Computed values

Formula; Symmetry; Method; Maximum squared thickness-shear coupling factor [%]; Largest thin-film piezoelectric coefficient e_31,f [C/m²]; Maximum thin-film energy harvesting figure of merit [GPa]
AlPtMnTi; F-43m; r²SCAN; 3.9; 1.51; 5.6
Ag2WS4; P-42m; r2SCAN+rVV10 and r2SCAN; 0.5; 0.07; 0.1
Ca5Co2Sc2O12; C2; r2SCAN+U and HSE06; 0.2; 0.16; 0.18
SiO2; C222; r²SCAN; 0.0; 0.02; 0.02
Sr4OI6; P63mc; r2SCAN+rVV10 and r2SCAN; 0.1; 0.03; 0.02
Ga2Cu2SeS3; C2; r²SCAN; 0.1; 0.09; 0.1
InAgGeS4; I-4; r2SCAN+rVV10 and r2SCAN; 5.1; 0.35; 1.6
BaSc2O7B2; R32; r²SCAN; 4.9; 0.46; 3.5
Ag2BaGeTeS3; P1; r2SCAN+rVV10 and r2SCAN; 8.5; 0.80; 4.5
Zn3TeS2; Cc; r²SCAN; 0.0; 0.02; 0
CdBeSe2; Pmc21; r²SCAN; 0.4; 0.16; 0.32
CuNd3GeS7; P6_3; r²SCAN; 8.6; 0.95; 5.7